r²SCAN predicts that BiHgZnBF4 in C2, #5 has a density of 5.26 g/cm³, an energy above competing phases of 72 meV/atom and a cohesive energy of 3.68 eV/atom.

r2SCAN+rVV10 predicts that MgCdTe2 in I-42d has a density of 4.79 g/cm³, an energy above competing phases of 3 meV/atom and a cohesive energy of 2.81 eV/atom.

r2SCAN+rVV10 predicts that intermetallic InGaBi2 in I-42d, #122 has a density of 7.25 g/cm³, an energy above competing phases of 6 meV/atom, a cohesive energy of 2.71 eV/atom and a states at Fermi level of 0.03 per eV per atom.

r²SCAN predicts that BaSbTe3 in P2_12_12_1, #19 has a density of 5.78 g/cm³, an energy above competing phases of -16 meV/atom and a cohesive energy of 3.21 eV/atom.

r2SCAN+rVV10 predicts that Co2BPSe6 in P4_2nm, #102 has a density of 4.70 g/cm³, an energy above competing phases of 148 meV/atom and a cohesive energy of 3.77 eV/atom.

r²SCAN predicts that the bismuth magnesium titanium oxide Bi2MgTiO6 in R3, #146 has a density of 7.72 g/cm³, an energy above competing phases of 14 meV/atom and a cohesive energy of 5.05 eV/atom.

r2SCAN+rVV10 gives Na4NpO5 in I4/m a density of 5.39 g/cm³, an energy above competing phases of -59 meV/atom and a cohesive energy of 4.83 eV/atom.

r2SCAN+rVV10 predicts that AlPbTe3 in P-31m has a density of 6.499 g/cm³, a mean distance to the nearest neighbour of 2.832 Å, a lattice constant a of 7.410 Å, a lattice constant c of 6.630 Å and a mean distance from the Pb site to its 4 nearest neighbours of 3.054 Å.

r²SCAN predicts that BaZnSb2O5 in I-4c2, #120 has a density of 4.99 g/cm³, an energy above competing phases of 72 meV/atom and a cohesive energy of 4.37 eV/atom.

r²SCAN gives LaIrO4 in P21/c a density of 8.24 g/cm³.

r2SCAN+U gives the manganese tantalum oxide Mn4Ta2O9 in P-3c1, #165 a density of 6.84 g/cm³ and an energy above competing phases of -21 meV/atom. Experiment gives it a density of 6.81 g/cm³ (hexagonal, Mn4Nb2O9 type, X-ray density).

r²SCAN predicts that intermetallic TiMnPt2 in P4/mmm, #123 has a density of 13.57 g/cm³, an energy above competing phases of 7 meV/atom, a cohesive energy of 5.69 eV/atom and a states at Fermi level of 0.42 per eV per atom.